We ran r2SCAN meta-GGA on ThGe2O6 (P63/mcm, no. 193) and found that its volume of the unit cell (18 atoms) is 214.7 Å³ and its volume per atom is 11.93 Å³.

When Sr2PdPtSn6 (Amm2, no. 38) is calculated with DFT (PBEsol), the volume of the unit cell is 514.9 Å³, the number of formula units Z is 2 and the volume per atom is 25.74 Å³.

We ran PET-MAD-S 1.6 (machine-learned potential) on cristobalite-like GeSe2 (I-42d) and found that its volume of the unit cell (12 atoms) is 336.7 Å³ and its volume per atom is 28.06 Å³.

When RbHoFeF6 (Imma, no. 74) is calculated with PBE+U, the volume of the unit cell is 708.5 Å³ and the number of formula units Z is 4.

When CaPb2O5 (C2/c, no. 15) is calculated with SevenNet-l3i5 (machine-learned potential), the volume of the unit cell is 517.0 Å³ and the number of atoms in the cell is 32.

When Zr2Pt3Al (R-3m, no. 166) is calculated with r2SCAN+D3(BJ), the volume of the unit cell (hexagonal axes, 18 atoms) is 302.9 Å³.

When Ge3W4S11 (P-3, no. 147) is calculated with r2SCAN+rVV10, the volume of the unit cell (36 atoms) is 711.4 Å³.

We ran vdW-DF-cx on SnSi3 (Fmm2) and found that its volume of the unit cell is 394.9 Å³ and its number of formula units Z is 4.

We ran HISS on Hg4O2TeS (Cm) and found that its volume of the unit cell is 357.6 Å³ and its number of formula units Z is 2.

We ran r2SCAN meta-GGA on Zn2(NH2)P (C2) and found that its volume of the unit cell (12 atoms) is 170.9 Å³ and its volume per atom is 14.24 Å³.

When wurtzite InN (P63mc) is calculated with PBEsol+D3, the volume of the unit cell (Z = 2) is 62.54 Å³ and the volume per atom is 15.64 Å³.

When Ni4CuAuAl10 (C2, no. 5) is calculated with r2SCAN meta-GGA, the volume of the unit cell is 433.2 Å³, the number of atoms in the cell is 32 and the volume per atom is 13.54 Å³.

When NiAs-type MoN is calculated with SevenNet-l3i5 (machine-learned potential), the volume of the unit cell is 39.84 Å³, the number of atoms in the cell is 4 and the volume per atom is 9.960 Å³.

When Rh6Ge4Bi (P-6m2, no. 187) is calculated with DFT (PBE), the volume of the unit cell (Z = 1) is 175.3 Å³.

We ran PET-OMAD-S (machine-learned potential) on Sn3Ge7C2 (Cm, no. 8) and found that its volume of the unit cell is 507.7 Å³ and its number of atoms in the cell is 24.

When SrBeAsH (P3m1, no. 156) is calculated with r2SCAN+D3(BJ), the volume of the unit cell is 63.99 Å³ and the number of atoms in the cell is 4.

When AgCuIn (I4mm, no. 107) is calculated with r2SCAN+SOC, the volume of the unit cell (6 atoms) is 100.8 Å³.

When LuGe (P21/m, no. 11) is calculated with SOGGA, the volume of the unit cell is 81.15 Å³ and the number of atoms in the cell is 4.

When Na2PtTe2 (Cmc21, no. 36) is calculated with DFT (PBEsol), the volume of the unit cell is 535.9 Å³ and the number of atoms in the cell is 20.

We ran PET-OMat-S (machine-learned potential) on In2Ga3As3Sb2 (R3m, no. 160) and found that its volume of the unit cell (hexagonal axes) is 861.1 Å³, its number of formula units Z is 3 and its volume per atom is 28.70 Å³.

When U2PN2 (I4/mmm, no. 139) is calculated with DFT-LDA (remark: doubtful), the volume of the unit cell is 140.9 Å³ and the number of atoms in the cell is 10.

We ran r2SCAN meta-GGA on Pb4Se3S (Cm) and found that its volume of the unit cell is 596.3 Å³ and its number of formula units Z is 2.

When CoTa2O7 (P-1, no. 2) is calculated with r2SCAN+U+rVV10, the volume of the unit cell (Z = 6) is 643.2 Å³.

We ran PET-OMat-S (machine-learned potential) on Cd4SnSe2Te3 (R-3m) and found that its volume of the unit cell (hexagonal axes) is 827.7 Å³ and its number of formula units Z is 3.

We ran DFT (PBEsol) on In3AlN2P2 (Cm) (remark: doubtful: it relaxed to a cell whose proportions differ from the given one's by over 8%) and found that its volume of the unit cell (16 atoms) is 296.0 Å³.

We ran mBEEF on Ti2Mo2Ru (I4/mmm, no. 139) and found that its volume of the unit cell (10 atoms) is 149.8 Å³.

When Li4MgHg3 (Immm, no. 71) is calculated with r2SCAN meta-GGA, the volume of the unit cell is 292.8 Å³ and the number of atoms in the cell is 16.

We ran MACE-MPA-0 (machine-learned potential) on Na2MgZrSe4 (P2/m, no. 10) and found that its volume of the unit cell is 189.1 Å³ and its number of atoms in the cell is 8.

When Sc2TiO5 (Cmc21) is calculated with r2SCAN+rVV10, the volume of the unit cell (32 atoms) is 396.8 Å³.

When half-Heusler ScRhTe is calculated with DFT-LDA, the volume of the unit cell is 235.4 Å³, the number of formula units Z is 4 and the volume per atom is 19.61 Å³.

We ran DFT (PBEsol) on PbZrO3 (P4mm, no. 99) and found that its volume of the unit cell is 72.11 Å³, its number of atoms in the cell is 5 and its volume per atom is 14.42 Å³.

We ran SevenNet-0 (machine-learned potential) on Co3PtPd (R3m, no. 160) and found that its volume of the unit cell (hexagonal axes) is 196.4 Å³ and its number of atoms in the cell is 15.